DFT results

DFT (r2SCAN) gives Sr₂Pd₂Ag (P4/mbm) a unit cell volume (Z = 2) of 247.0 Å³.
PET-OMat-S (machine-learned potential) gives AlInGa2N2As2 (Pm) a unit cell volume of 143.1 Å³, a number of atoms in the cell of 8 and a volume per atom of 17.89 Å³.
MACE-MPA-0 (machine-learned potential) gives ScNbB₂ (Pmc2₁) a unit cell volume (8 atoms) of 97.70 Å³ and a volume per atom of 12.21 Å³.
DFT (PBEsol) gives GeSi3C4 (P3m1) a unit cell volume of 85.66 Å³, a number of atoms in the cell of 8 and a volume per atom of 10.71 Å³.
DFT (PBEsol) gives KH (Fm3̄m) a unit cell volume of 176.0 Å³, a number of atoms in the cell of 8 and a volume per atom of 22.00 Å³.
PET-OMat-S (machine-learned potential) gives HfPtNiGa (P6̄m2) a unit cell volume (Z = 2) of 128.0 Å³.
DFT (PBEsol) predicts that cubic BP has a unit cell volume of 92.60 Å³ and a number of atoms in the cell of 8.
DFT (r2SCAN) predicts that Ce3Cu4Si4 (Immm) has a unit cell volume of 407.4 Å³ and a number of formula units Z of 2.
DFT (r2SCAN) gives Li2Zr3N4 (R-3m) a unit cell volume (hexagonal axes) of 296.5 Å³ and a number of formula units Z of 3.
DFT (PBE) gives rock-salt ScN a unit cell volume (Z = 4) of 91.49 Å³.
MACE-MPA-0+D3(BJ) (machine-learned potential) gives WMoS₃Se (Cm) a unit cell volume of 221.7 Å³, a number of formula units Z of 2 and a volume per atom of 18.48 Å³.
DFT (r2SCAN) predicts that Li₂CaGeO₄ (I4̄2m) has a unit cell volume (16 atoms) of 173.6 Å³.
rev-vdW-DF2 gives BS (Fmm2) a unit cell volume (Z = 8) of 221.4 Å³.
r2SCAN+U+rVV10 predicts that Ni2CoCl6 (C2/m) has a unit cell volume (18 atoms) of 364.3 Å³.
DFT (r2SCAN) gives Hf₃GeO₈ (P4̄3m) a unit cell volume (12 atoms) of 127.4 Å³.
WC gives TiGe₂O₆ (P3̄1m) a unit cell volume of 87.98 Å³ and a number of atoms in the cell of 9.
mBEEF gives B₂Al₄AsSb₅ (P3m1) a unit cell volume (12 atoms) of 293.5 Å³.
SCAN gives β-MnS (F4̄3m) a unit cell volume (8 atoms) of 168.4 Å³.
PET-MAD-S 1.6 (machine-learned potential) predicts that MgCdTe₂ (P3m1) has a unit cell volume of 137.9 Å³ and a number of formula units Z of 1.
AM05 predicts that cubic SiP₂O₇ (Pa3̄) has a unit cell volume (40 atoms) of 457.6 Å³ and a volume per atom of 11.44 Å³.
PBEsol+U gives NaUO₃ (Pm3̄m) a unit cell volume (Z = 1) of 79.87 Å³ and a volume per atom of 15.97 Å³.
DFT (PBEsol) predicts that LiCrRu₂ (Fm3̄m) has a unit cell volume of 191.3 Å³ and a number of atoms in the cell of 16.
DFT (r2SCAN) predicts that ZrRhCu (Pnma) has a unit cell volume of 193.0 Å³, a number of atoms in the cell of 12 and a volume per atom of 16.08 Å³.
DFT (PBEsol) gives Ga₃Al₂InN₆ (P31m) a unit cell volume of 139.6 Å³ and a number of atoms in the cell of 12.
PW91 predicts that Ag₃AuCu₂Sn₂ (Pm) has a unit cell volume (8 atoms) of 143.5 Å³.
PET-MAD-S 1.6 (machine-learned potential) gives Mg₂In₄AlZnSn₄ (I222) a unit cell volume (Z = 2) of 590.9 Å³ and a volume per atom of 24.62 Å³.
DFT (r2SCAN) gives Zr₂Ag₂Si₃Ge (P4̄m2) a unit cell volume of 138.3 Å³, a number of formula units Z of 1 and a volume per atom of 17.28 Å³.
DFT (r2SCAN) gives Sc₃Hf₂Pt₃ (P6₃/mcm) a unit cell volume of 312.6 Å³, a number of formula units Z of 2 and a volume per atom of 19.54 Å³.
MS-B86bl gives Mn₂P (P4/nmm) (remark: not the ground state; doubtful) a unit cell volume of 73.39 Å³ and a number of atoms in the cell of 6.
PET-OMat-S (machine-learned potential) predicts that cadmoselite (CdSe) has a unit cell volume of 119.6 Å³ and a number of formula units Z of 2.
PET-OMat-S (machine-learned potential) predicts that TaNb3Ni16Al4 (P-43m) has a unit cell volume of 298.5 Å³ and a number of formula units Z of 1.
DFT (r2SCAN) gives KSCl₅ (C2) a unit cell volume (14 atoms) of 373.1 Å³ and a volume per atom of 26.65 Å³.